Computed values

r²SCAN and PBEsol+U predicts that rhombohedral ScIn2CrS6 (R3, No. 146) has a largest longitudinal e of 0.44 C/m², a largest longitudinal d of 5.3 pC/N, a largest shear d of 7.8 pC/N, a size of hydrostatic d of 1.4 pC/N, a largest longitudinal g of 24.2 mV m/N and a largest thickness coupling k2 of 0.7 %.

r²SCAN gives rhombohedral ordered Mg0.5Zn0.5S (R3m, No. 160) a largest longitudinal e of 0.25 C/m², a largest longitudinal d of 3.4 pC/N, a largest shear d of 6.4 pC/N, a size of hydrostatic d of 0.0 pC/N, a largest longitudinal g of 50.0 mV m/N and a largest thickness coupling k2 of 0.8 %.